Calculated properties

We ran DFT-HSE06 on barium aluminum oxide (BaAl4O7) in C2/c and found that its computed smallest direct gap is 5.41 eV. We ran DFT-HSE06 on barium silver zirconium fluoride (BaAg2ZrF8) in P2/m and found that its ε_inf is 2.40, its refractive index (RI) is 1.55, its linear birefringence is 0.031, its normal-incidence reflectance below the band gap is 0.047 and its clamped-ion polarisability is 14.8 Å³ per formula unit. When YAgTe2O8 in I-4 is calculated with DFT-r2SCAN, the mean Bader basin volume V_Bader of Ag is 16.3 Å3, the mean Bader basin volume V_Bader of Y is 12.3 Å3, the mean Bader basin volume V_Bader of Te is 10.6 Å3 and the mean Bader basin volume V_Bader of O is 13.5 Å3. When melt-quenched amorphous Si50N50 (at.%, mass density 3.029 g cm⁻³) is calculated with r2SCAN+rVV10 (remark: a learned potential made the glass; this method failed its lab check; its conductivities tend to be low), the AF thermal conductivity at 300 K is 1.35 W/m·K and the thermal diffusivity D at T = 300 K is 0.642 mm²/s. We ran DFT-r2SCAN on intermetallic Hf2Ag in I4/mmm and found that its real part ε_1 of the complex permittivity for 633 nm light is 0.37 and its ε″(633 nm) is 19. When rubidium silver cadmium telluride (RbAgCdTe2) in I-4m2 is calculated with r2SCAN+rVV10, the conduction-band density-of-states effective mass is 0.18 m_0, the effective conduction band density of states (300 K) is 1.9e+18 cm^-3, the energy separation to the next conduction band is 1.30 eV, the effective mass of a hole (m*_h) is 1.0 m_0, the hole density-of-states effective mass is 4.7 m_0 and the N_v at 300 K is 2.6e+20 cm^-3. When intermetallic AuCu(101) in I4_1/amd (10.3-Å-thick slab) is calculated with EAM (force field), the E_surf is 1.82 J/m^2. When Ta3GeB in Cmcm is calculated with DFT-r2SCAN, the unscreened free-carrier plasma energy ħω_p is 2.95 eV, the lowest bare plasma energy over all polarisations is 2.79 eV, the lowest plasmon excitation energy is 20.98 eV, the α_s (opaque sample) is 45 %, the fraction of daylight transmitted by a 10-nm-thick film is 24 % and the width of the hyperbolic region is 0.00 eV.